r2SCAN+D4 run on GeAsH3Br4 [P21] finished: net magnetization = 0.0 μB/atom
vdW-DF run on RuNbN [P4/nmm] (remark: doubtful: it includes the strain energy of another functional's geometry) finished: heat of formation = -0.7 eV per atom
DFT-r2SCAN run on Bi2Fe [Pnnm], no spin finished: crystal density = 11.65 g/cm³, cohesive energy = 2.58 eV per atom, total DOS at the Fermi energy = 0.136 per eV per atom
r2SCAN+rVV10 run on InMg2KP [P4/nmm] finished: calculated bandgap energy = 0.0 eV
HSEsol run on Al2S3 (aluminum sulfide) [R-3c] finished: calculated lowest direct band-gap energy E_dir = 3.662 eV [expt.: Al2S3 (P61): band gap 4.1 eV]
DFT-r2SCAN run on Na3PdO2 [Ibam] finished: heat of formation = -1.1 eV per atom
r2SCAN+rVV10 run on AlOBr [Pmmn] finished: crystal density = 4.15 g/cm³, signed distance to the hull of all other phases (positive above) = 50 meV atom⁻¹, cohesive energy = 5.07 eV per atom
DFT-PBEsol run on LuS [Fm-3m], on the lattice of LaS finished: bulk modulus = 20 GPa